Simulation summary

We ran r2SCAN+U on ZrTiMoO6 (Pc, no. 7) and found that its centroid of the Zr-projected phonon DOS is 201 cm^-1, its centroid of the Ti-projected phonon DOS is 286 cm^-1, its centroid of the Mo-projected phonon DOS is 232 cm^-1 and its centroid of the O-projected phonon DOS is 430 cm^-1.
When Hf2AlN MAX phase is calculated with r2SCAN, the centroid of the Hf-projected phonon DOS is 145 cm^-1, the centroid of the Al-projected phonon DOS is 236 cm^-1 and the centroid of the N-projected phonon DOS is 511 cm^-1.